rhombohedral silver fulminate (AgNCO), at p = 4 GPa | DFT-r2SCAN (remark: doubtful: two programs disagree under PBEsol) | longest distance from N to its first shell of neighbours: 1.234 Å